Simulation summary

Hf2InN (hafnium indium nitride) in P63/mmc by optB88-vdW → conventional cell volume (Z = 2) 135.0 Å³
Ba2ZnHg3Al2Ge2 in C2 by r2SCAN meta-GGA → conventional cell volume (20 atoms) 488.6 Å³, volume per atom 24.43 Å³
Zr-Pd-Ag compound ZrPdAg in I4mm by r2SCAN meta-GGA → conventional cell volume 107.9 Å³, number of formula units Z 2
ZnGaSi2P4 in P21/m by r2SCAN+rVV10 → conventional cell volume (32 atoms) 625.0 Å³
wadeite-type K2Si4O9 by HSEsol → conventional cell volume (Z = 2) 354.9 Å³
HfBiH (hafnium bismuth hydride) in P-6m2 by optB86b-vdW → conventional cell volume (Z = 1) 50.49 Å³, volume per atom 16.83 Å³
Ti-Nb-Cu compound TiNbCu2 in P-6m2 by DFT (PBE) → conventional cell volume 60.19 Å³, number of formula units Z 1
Fe21In2P6 (iron indium phosphide) in Fm-3m by DFT (PBE) → conventional cell volume 1422 Å³, number of atoms in the cell 116
Au3SnBiSb (gold tin bismuth antimonide) in Cmcm by PET-OMAD-S (machine-learned potential) → conventional cell volume 563.3 Å³, number of formula units Z 4
Rh-Ga compound Rh3Ga in I4/mmm by r2SCAN meta-GGA → conventional cell volume (Z = 2) 109.9 Å³, volume per atom 13.74 Å³
TiWO5 in Pmc21 by DFT (PBEsol) → conventional cell volume 223.5 Å³, number of formula units Z 2
NiPtZnIn in F-43m by r2SCAN meta-GGA → conventional cell volume 237.8 Å³, number of formula units Z 4
Sm-Ag-Au-Ga compound SmAgAuGa2 in P4/nmm by rVV10+U → conventional cell volume 225.0 Å³, number of atoms in the cell 10
WSe3 (tungsten selenide) in Pm-3m by PET-MAD-S 1.6 (machine-learned potential) → conventional cell volume (4 atoms) 117.0 Å³
Ca2Au3Sb (calcium gold antimonide) in Pmm2 by r2SCAN meta-GGA → conventional cell volume 139.6 Å³, number of atoms in the cell 6
ScHgGe (scandium mercury germanide) in F-43m by r2SCAN meta-GGA → conventional cell volume 271.3 Å³, number of formula units Z 4, volume per atom 22.61 Å³